DFT results

formula & case & functional & theoretical band gap [eV] & experimental value \\
\hline
ordered W$_{0.5}$Mo$_{0.5}$S$_{2}$ & nanosheet, in-plane ε$_{xx}$ = ε$_{yy}$ = +1% & HSE & 2.01 & - \\
cubic GaN & - & HSE06@PBE & 3.01 & band gap = 3.28 eV (zincblende) \\